Calculations on NaMn5Cl12 (C2/m, monoclinic) with r2SCAN+U+rVV10 shifted to the HSE06 gap yield a calculated E_onset − Eg of 0.02 eV, a threshold energy for direct absorption of 10 per micrometer of 0.62 eV, a direct optical absorption coefficient α at λ = 589 nm of 1.7 per μm and a photovoltaic efficiency limit of a 0.5 μm film from direct optical transitions of 13.0 %.